{"compound": "tetragonal Y4Ge2N", "space_group": "I4/mmm", "method": "DFT (r2SCAN)", "mean interband ε2 from 800 to 2500 nm": 16}